Calculated properties

| Formula | Space group | Method | Resistivity of a square wire of width 8 nm at 300 K, including spin-orbit coupling [micro-ohm cm] |
|---|---|---|---|
| TlBi2 | P6/mmm | PBEsol | 46.7 |